DFT results

Crystal & Symmetry & Theory & Result \\
\hline
Ba$_{2}$F$_{2}$Fe$_{2}$OS$_{2}$ & I4/mmm & r2SCAN & highest vibration at Γ, without the longitudinal shift 402 cm⁻¹; share of the strongest infrared line in the strength of all 29 %; strength of the strongest infrared line 1226 km/mol per formula unit; strength per volume of all the infrared lines 25.95 km/mol per Å³; frequency of the strongest infrared line 402 cm⁻¹ \\
GeO$_{8}$Ti$_{3}$ & I$\bar{4}$2m & r2SCAN & highest vibration at Γ, without the longitudinal shift 808 cm⁻¹; strongest Raman line between 120 and 400 cm⁻¹ 377 cm⁻¹; scattering efficiency of the strongest Raman line between 120 and 400 cm⁻¹ 677.5 10⁻⁹ per cm and steradian; share of the strongest Raman line between 120 and 400 cm⁻¹ in the spectrum's area 29 %; scattering efficiency of all the Raman lines between 120 and 400 cm⁻¹, longitudinal ones aside 1452.7 10⁻⁹ per cm and steradian \\